orthorhombic B4MnMo3 [Pmm2] by r2SCAN meta-GGA -> m(Mn) 2.64 μ_B
tetragonal AgIn4Zn [P4/mmm] by r2SCAN meta-GGA -> elastic constant C11 77.9 GPa, elastic constant C12 38.0 GPa, elastic constant C13 43.2 GPa, elastic constant C33 72.9 GPa, elastic constant C44 21.2 GPa, elastic constant C66 15.1 GPa
tetragonal RuZr2 [I4/mmm] by r2SCAN meta-GGA -> distance between the nearest zirconium and ruthenium atoms 2.83 Å
SiO2(001) (P41212) on top of CaO(100) (Fm-3m) by r²SCAN+rVV10 with HSE06 band edges -> Ev(SiO2) - Ev(CaO) -0.352 eV, Ec(SiO2) - Ec(CaO) 1.89 eV
C-type dysprosium oxide, W interstitial defect (W_i) by HSE06 hybrid DFT (remark: further charges may be stable; 4f levels left out) -> (3+/2+) defect level below the bottom of the conduction band 2.32 eV, (2+/+) defect level above the top of the valence band 3.38 eV, (2+/+) defect level below the bottom of the conduction band 2.10 eV, (+/0) defect level above the top of the valence band 4.26 eV, (+/0) defect level below the bottom of the conduction band 1.22 eV
tetragonal BaIn6Pt [P4/mmm] by r2SCAN meta-GGA (remark: metallic, and in good metals electrons carry most of the heat) -> ratio of bulk modulus to shear modulus 2.17, vl 3.41 km/s, vt 1.82 km/s, average sound velocity 2.04 km/s, Debye temperature θD 203 K, minimum phonon thermal conductivity 0.44 W/mK
triclinic Mn8O29Sr16 [P1] by r²SCAN+U -> shear modulus G 68.4 GPa, Young modulus 171 GPa, Poisson ratio 0.25, calculated density 5.23 g/cm3, bulk modulus (K) 113 GPa, elastic anisotropy (universal index) 0.06
orthorhombic La2Ni9Zn [Cmmm] by r2SCAN meta-GGA -> m(La) -0.05 μ_B
monoclinic strontium gallate [P21/c] by r2SCAN meta-GGA (remark: without LO-TO splitting) -> ω_max(Γ) 783 1/cm
Hf5CuSn3 [P63/mcm], (10-10) surface by DFT (PBEsol) -> vacuum work function 4.4 eV
tetragonal As2GeS3Zn4 [I-4m2] by HSE06 hybrid DFT -> calculated direct band gap 1.28 eV, calculated band gap with SOC 1.20 eV
Ba3Rh(CN)3 [P63/m] by r2SCAN meta-GGA -> distance between the nearest carbon and nitrogen atoms 1.23 Å, distance between the nearest rhodium and carbon atoms 1.90 Å, distance between the nearest barium and nitrogen atoms 2.76 Å
BaNd2S4 [Pnma] by r²SCAN+rVV10 (remark: 4f levels left out) -> energy above the ground-state hull 0.0 meV/atom, calculated density 4.92 g/cm3 [experiment: density = 4.83 g/cm³ (CaFe2O4 type, X-ray density)]
tetragonal Br4K2Te [I4/mmm] by PET-MAD-S 1.6 (machine-learned potential) -> Hill shear modulus 6.21 GPa, modulus of elasticity (Hill average) 15.88 GPa, elastic stiffness coefficient c11 28.58 GPa, elastic stiffness coefficient c12 7.37 GPa, elastic stiffness coefficient c13 4.47 GPa, elastic stiffness coefficient c33 20.09 GPa
Os(0001) (P63/mmc) on top of TiSi2(111) (Fddd), lattice match 2 by r²SCAN+rVV10 -> ideal work of separation 4.21 J/m2, shortest interfacial contact distance 2.28 Å, contact potential difference V_CPD 0.908 eV
orthorhombic Mg2O4S2 [Pna21] by r²SCAN+rVV10 -> cell volume per atom 16 Å³ per atom